We ran r2SCAN meta-GGA on hexagonal NbRhGe (space group P-6m2, #187) and found that its Vzz(Ge) is 10.7 ×10²¹ V/m², its asymmetry parameter of the electric field gradient at Ge is 0.00, its absolute value of eQV_zz/h at the germanium nucleus is 50.7 MHz and its highest nuclear quadrupole resonance frequency of germanium is 8.45 MHz. When orthorhombic PbCu2(SeO3)2Br2 (space group Cmcm, #63) is calculated with r2SCAN+U, the Vzz(Se) is -34.8 ×10²¹ V/m², the asymmetry parameter of the electric field gradient at Se is 0.12, the Vzz(Br) is 16.1 ×10²¹ V/m², the asymmetry parameter of the electric field gradient at Br is 0.58, the absolute value of eQV_zz/h at the bromine nucleus is 120 MHz and the highest nuclear quadrupole resonance frequency of bromine is 63.5 MHz. We ran r2SCAN meta-GGA on orthorhombic Ti6NbBi (space group Amm2, #38) and found that its Vzz(Nb) is -5.75 ×10²¹ V/m², its asymmetry parameter of the electric field gradient at Nb is 0.68, its absolute value of eQV_zz/h at the niobium nucleus is 44.5 MHz, its highest nuclear quadrupole resonance frequency of niobium is 7.13 MHz, its Vzz(Bi) is -10.4 ×10²¹ V/m² and its asymmetry parameter of the electric field gradient at Bi is 0.40. We ran r2SCAN+rVV10 on La3InTe2 (space group Immm) and found that its Vzz(In) is 9.09 ×10²¹ V/m², its asymmetry parameter of the electric field gradient at In is 0.46, its absolute value of eQV_zz/h at the indium nucleus is 170 MHz, its highest nuclear quadrupole resonance frequency of indium is 27.8 MHz, its Vzz(Te) is -1.44 ×10²¹ V/m² and its asymmetry parameter of the electric field gradient at Te is 0.52. When monoclinic Y6As3TeSe2 (space group C2/m, #12) is calculated with r2SCAN+rVV10, the Vzz(Te) is 1.76 ×10²¹ V/m², the asymmetry parameter of the electric field gradient at Te is 0.08, the Vzz(Se) is -0.46 ×10²¹ V/m² and the asymmetry parameter of the electric field gradient at Se is 0.97. When monoclinic Na2PbNpI8 (space group P2/m, #10) is calculated with r2SCAN+U, the Vzz(Na) is 0.69 ×10²¹ V/m², the asymmetry parameter of the electric field gradient at Na is 0.13, the absolute value of eQV_zz/h at the sodium nucleus is 1.75 MHz, the highest nuclear quadrupole resonance frequency of sodium is 0.876 MHz, the Vzz(Pb) is -27.3 ×10²¹ V/m² and the asymmetry parameter of the electric field gradient at Pb is 0.11. When monoclinic YPd2In2 (space group P21/m, #11) is calculated with r2SCAN meta-GGA, the Vzz(Y) is 14.3 ×10²¹ V/m² and the asymmetry parameter of the electric field gradient at Y is 0.12. We ran r2SCAN+rVV10 on tetragonal BaSr4Te5 (space group I4/mmm, #139) and found that its Vzz(Ba) is 3.09 ×10²¹ V/m², its asymmetry parameter of the electric field gradient at Ba is 0.00, its absolute value of eQV_zz/h at the barium nucleus is 17.7 MHz and its highest nuclear quadrupole resonance frequency of barium is 8.83 MHz. We ran r2SCAN meta-GGA on BaRhPtGe2 (space group I-4m2) and found that its Vzz(Ba) is -9.23 ×10²¹ V/m², its asymmetry parameter of the electric field gradient at Ba is 0.00, its absolute value of eQV_zz/h at the barium nucleus is 52.6 MHz, its highest nuclear quadrupole resonance frequency of barium is 26.3 MHz and its asymmetry parameter of the electric field gradient at Rh is 0.00. When TlNiUS3 (space group Cmcm) is calculated with r2SCAN meta-GGA, the Vzz(Tl) is 2.54 ×10²¹ V/m², the asymmetry parameter of the electric field gradient at Tl is 0.88, the Vzz(Ni) is -4.63 ×10²¹ V/m², the asymmetry parameter of the electric field gradient at Ni is 0.65, the absolute value of eQV_zz/h at the nickel nucleus is 18.1 MHz and the highest nuclear quadrupole resonance frequency of nickel is 9.68 MHz. We ran r2SCAN+rVV10 on BaAg3Bi2 (space group C2/m) and found that its Vzz(Ba) is -0.95 ×10²¹ V/m², its asymmetry parameter of the electric field gradient at Ba is 0.17, its absolute value of eQV_zz/h at the barium nucleus is 5.44 MHz and its highest nuclear quadrupole resonance frequency of barium is 2.73 MHz. When monoclinic Pd8SnAs2 (space group C2/m, #12) is calculated with r2SCAN meta-GGA, the Vzz(Sn) is 9.00 ×10²¹ V/m², the asymmetry parameter of the electric field gradient at Sn is 0.16, the Vzz(As) is -4.46 ×10²¹ V/m², the asymmetry parameter of the electric field gradient at As is 0.53, the absolute value of eQV_zz/h at the arsenic nucleus is 33.5 MHz and the highest nuclear quadrupole resonance frequency of arsenic is 17.5 MHz. We ran r2SCAN meta-GGA on TiFePd4 (space group Cmmm) and found that its Vzz(Ti) is 0.18 ×10²¹ V/m², its asymmetry parameter of the electric field gradient at Ti is 0.77, its absolute value of eQV_zz/h at the titanium nucleus is 1.07 MHz, its highest nuclear quadrupole resonance frequency of titanium is 0.215 MHz, its Vzz(Fe) is 5.68 ×10²¹ V/m² and its asymmetry parameter of the electric field gradient at Fe is 0.08. We ran r2SCAN+rVV10 on monoclinic BaC2O4·2H2O (space group P21/c, #14) and found that its Vzz(Ba) is 4.65 ×10²¹ V/m², its asymmetry parameter of the electric field gradient at Ba is 0.61, its absolute value of eQV_zz/h at the barium nucleus is 26.5 MHz and its highest nuclear quadrupole resonance frequency of barium is 14.1 MHz. We ran r2SCAN meta-GGA on cubic Mg4P6ON12 (space group I-43m, #217) and found that its Vzz(Mg) is -1.62 ×10²¹ V/m², its asymmetry parameter of the electric field gradient at Mg is 0.00, its absolute value of eQV_zz/h at the magnesium nucleus is 7.77 MHz, its highest nuclear quadrupole resonance frequency of magnesium is 2.33 MHz, its Vzz(P) is -0.99 ×10²¹ V/m² and its asymmetry parameter of the electric field gradient at P is 0.00. We ran r2SCAN meta-GGA on Ag2InAl2 (space group P4/mbm) and found that its Vzz(Al) is 1.42 ×10²¹ V/m², its asymmetry parameter of the electric field gradient at Al is 0.15, its absolute value of eQV_zz/h at the aluminum nucleus is 5.03 MHz and its highest nuclear quadrupole resonance frequency of aluminum is 1.50 MHz. When tetragonal YNiGa2Al4 (space group P4/mmm, #123) is calculated with r2SCAN meta-GGA, the Vzz(Ga) is -0.26 ×10²¹ V/m², the asymmetry parameter of the electric field gradient at Ga is 0.00, the absolute value of eQV_zz/h at the gallium nucleus is 1.08 MHz, the highest nuclear quadrupole resonance frequency of gallium is 0.540 MHz, the Vzz(Al) is 2.08 ×10²¹ V/m² and the asymmetry parameter of the electric field gradient at Al is 0.59. We ran r2SCAN meta-GGA on monoclinic La6Ga2C (space group P21/c, #14) and found that its Vzz(Ga) is -4.85 ×10²¹ V/m², its asymmetry parameter of the electric field gradient at Ga is 0.47, its absolute value of eQV_zz/h at the gallium nucleus is 20.0 MHz, its highest nuclear quadrupole resonance frequency of gallium is 10.4 MHz, its Vzz(C) is 0.27 ×10²¹ V/m² and its asymmetry parameter of the electric field gradient at C is 0.97. We ran r2SCAN meta-GGA on tetragonal MgHf4Ir5 (space group P4/mmm, #123) and found that its Vzz(Mg) is -0.04 ×10²¹ V/m². We ran r2SCAN meta-GGA on tetragonal Hf2NbGa (space group P4/mmm, #123) and found that its Vzz(Hf) is 1.86 ×10²¹ V/m², its asymmetry parameter of the electric field gradient at Hf is 0.00, its absolute value of eQV_zz/h at the hafnium nucleus is 152 MHz, its highest nuclear quadrupole resonance frequency of hafnium is 32.6 MHz, its Vzz(Nb) is 8.12 ×10²¹ V/m² and its asymmetry parameter of the electric field gradient at Nb is 0.00. When tetragonal NiCu6Au (space group P4/mmm, #123) is calculated with r2SCAN meta-GGA, the Vzz(Ni) is -0.66 ×10²¹ V/m², the asymmetry parameter of the electric field gradient at Ni is 0.00, the absolute value of eQV_zz/h at the nickel nucleus is 2.58 MHz and the highest nuclear quadrupole resonance frequency of nickel is 1.29 MHz. When monoclinic Ge2MoO6 (space group C2/c, #15) is calculated with r2SCAN+U, the Vzz(Ge) is 5.03 ×10²¹ V/m², the asymmetry parameter of the electric field gradient at Ge is 0.37, the absolute value of eQV_zz/h at the germanium nucleus is 23.8 MHz, the highest nuclear quadrupole resonance frequency of germanium is 3.93 MHz, the Vzz(Mo) is -7.77 ×10²¹ V/m² and the asymmetry parameter of the electric field gradient at Mo is 0.36. We ran r2SCAN meta-GGA on hexagonal Mn4GaAlC2 (space group P-6m2, #187) and found that its Vzz(Ga) is -9.83 ×10²¹ V/m², its asymmetry parameter of the electric field gradient at Ga is 0.00, its absolute value of eQV_zz/h at the gallium nucleus is 40.6 MHz, its highest nuclear quadrupole resonance frequency of gallium is 20.3 MHz, its Vzz(Al) is -2.64 ×10²¹ V/m² and its asymmetry parameter of the electric field gradient at Al is 0.00. When orthorhombic LiBaYO3 (space group Cmcm, #63) is calculated with r2SCAN meta-GGA, the Vzz(Li) is -0.092 ×10²¹ V/m², the asymmetry parameter of the electric field gradient at Li is 0.07, the absolute value of eQV_zz/h at the lithium nucleus is 0.089 MHz, the highest nuclear quadrupole resonance frequency of lithium is 0.045 MHz, the Vzz(Ba) is 6.79 ×10²¹ V/m² and the asymmetry parameter of the electric field gradient at Ba is 0.57. We ran r2SCAN meta-GGA on tetragonal La4ScZn5 (space group P4/mmm, #123) and found that its Vzz(Sc) is 2.15 ×10²¹ V/m², its asymmetry parameter of the electric field gradient at Sc is 0.00, its absolute value of eQV_zz/h at the scandium nucleus is 11.4 MHz and its highest nuclear quadrupole resonance frequency of scandium is 2.45 MHz. When tetragonal CsBrCl (space group I4/mmm, #139) is calculated with r2SCAN+rVV10, the Vzz(Cs) is 2.92 ×10²¹ V/m², the asymmetry parameter of the electric field gradient at Cs is 0.00, the absolute value of eQV_zz/h at the cesium nucleus is 0.242 MHz, the highest nuclear quadrupole resonance frequency of cesium is 0.052 MHz, the Vzz(Br) is 87.1 ×10²¹ V/m² and the asymmetry parameter of the electric field gradient at Br is 0.00. We ran r2SCAN+rVV10 on monoclinic KAg2Br4 (space group C2/c, #15) and found that its Vzz(K) is -0.82 ×10²¹ V/m², its asymmetry parameter of the electric field gradient at K is 0.90, its absolute value of eQV_zz/h at the potassium nucleus is 1.20 MHz and its highest nuclear quadrupole resonance frequency of potassium is 0.675 MHz. We ran r2SCAN meta-GGA on Ag6In3Al (space group P21/m) and found that its Vzz(Al) is -0.32 ×10²¹ V/m², its asymmetry parameter of the electric field gradient at Al is 0.03, its absolute value of eQV_zz/h at the aluminum nucleus is 1.15 MHz and its highest nuclear quadrupole resonance frequency of aluminum is 0.344 MHz. We ran r2SCAN meta-GGA on tetragonal TiTaSi2As2 (space group P4mm, #99) and found that its Vzz(Ti) is -1.46 ×10²¹ V/m², its asymmetry parameter of the electric field gradient at Ti is 0.00, its absolute value of eQV_zz/h at the titanium nucleus is 8.74 MHz, its highest nuclear quadrupole resonance frequency of titanium is 1.87 MHz, its Vzz(Ta) is -10.4 ×10²¹ V/m² and its asymmetry parameter of the electric field gradient at Ta is 0.00. When Ti2Ru3Sn (space group P4/mmm) is calculated with r2SCAN meta-GGA, the Vzz(Ti) is 1.23 ×10²¹ V/m², the asymmetry parameter of the electric field gradient at Ti is 0.00, the absolute value of eQV_zz/h at the titanium nucleus is 7.35 MHz, the highest nuclear quadrupole resonance frequency of titanium is 1.57 MHz, the Vzz(Sn) is -7.79 ×10²¹ V/m² and the asymmetry parameter of the electric field gradient at Sn is 0.00. We ran r2SCAN meta-GGA on cubic CoCu7 (space group Fm-3m, #225) and found that its Vzz(Co) is 0.21 ×10²¹ V/m², its asymmetry parameter of the electric field gradient at Co is 0.00, its absolute value of eQV_zz/h at the cobalt nucleus is 2.09 MHz and its highest nuclear quadrupole resonance frequency of cobalt is 0.448 MHz. We ran r2SCAN meta-GGA on La2TiPt4Sn3 (space group P-4m2) and found that its Vzz(La) is 4.67 ×10²¹ V/m², its asymmetry parameter of the electric field gradient at La is 0.62, its absolute value of eQV_zz/h at the lanthanum nucleus is 23.2 MHz, its highest nuclear quadrupole resonance frequency of lanthanum is 4.78 MHz, its Vzz(Ti) is 0.72 ×10²¹ V/m² and its asymmetry parameter of the electric field gradient at Ti is 0.00.